Computed values

* ZrSe3 [P21/m], N on Se's site, site 2e at 0.61 0.25 0.83: r2SCAN+rVV10 with HSE06 band edges number of unpaired electrons per defect of charge 0 1, number of unpaired electrons per defect of charge -1 0.00
* β-BeO, Cu interstitial defect (Cu(i)): r2SCAN with HSE06 band edges (remark: further charges may be stable) number of unpaired electrons per defect of charge +2 1, number of unpaired electrons per defect of charge +1 0.00, number of unpaired electrons per defect of charge -1 0.00
* K2ThSeS2 [C2/m], N-on-S substitution (NS): r2SCAN+rVV10 with HSE06 band edges (remark: further charges may be stable) number of unpaired electrons per defect of charge +2 1, number of unpaired electrons per defect of charge +1 0.00, number of unpaired electrons per defect of charge -1 0.00
* orthorhombic SiSe2 [Ibam], Al on Si's site: r2SCAN+rVV10 with HSE06 band edges (remark: further charges may be stable) number of unpaired electrons per defect of charge 0 1, number of unpaired electrons per defect of charge -1 0.00
* SrIn2S4 [Fddd], Sr antisite on the In site (SrIn), 32h site at (0.09, 0, 0.95): r2SCAN+rVV10 with HSE06 band edges (remark: further charges may be stable) number of unpaired electrons per defect of charge +3 0.00, number of unpaired electrons per defect of charge +2 1, number of unpaired electrons per defect of charge +1 0.00, number of unpaired electrons per defect of charge 0 1, number of unpaired electrons per defect of charge -1 0.00
* orthorhombic As2O5, Si-on-As substitution (SiAs), on the 4a site, fractional coordinates 0.12, 0.03, 0.28: r2SCAN with HSE06 band edges (remark: further charges may be stable) number of unpaired electrons per defect of charge 0 1, number of unpaired electrons per defect of charge -1 0.00
* BaAgP3O9 [P2_12_12_1], N-on-O substitution (NO), on the 4a site, fractional coordinates 0.08, 0.4, 0.77: r2SCAN with HSE06 band edges (remark: further charges may be stable) number of unpaired electrons per defect of charge 0 1, number of unpaired electrons per defect of charge -1 0.00
* triclinic Ag2Mo2O7, C-on-O substitution (CO), 2i Wyckoff site with reduced coordinates (0.14, 0.75, 0.84): r2SCAN with HSE06 band edges number of unpaired electrons per defect of charge +4 0.00, number of unpaired electrons per defect of charge +3 1, number of unpaired electrons per defect of charge +1 1, number of unpaired electrons per defect of charge 0 0.00, number of unpaired electrons per defect of charge -1 1, number of unpaired electrons per defect of charge -2 0.00